Simulation summary

Compound  Case  Theory  Flat-lens zone efficiency at λ = 2000 nm [%]
trigonal thallium(I) molybdate  gap: own, wavelength: 2000, pitch: 900, height: 1000  Meep, on r2SCAN+rVV10  42.6